DFT results

Mg5Sc3 (space group I4/mmm) was studied in DFT-PBEsol, where its unit cell volume equals 358.4 Å³ and its number of formula units Z equals 2.
C₂CaNiO₆ (space group R3̄) was studied in r2SCAN+U, where its volume of the unit cell (hexagonal axes) equals 315.6 Å³ and its number of formula units Z equals 3.
β-stannous telluride was studied in rev-vdW-DF2, where its conventional cell volume (Z = 4) equals 270.5 Å³.
Within SOGGA, scandium monotelluride (space group P6̄m2) is found to have a cell volume V of 48.27 Å³ and a number of formula units Z of 1.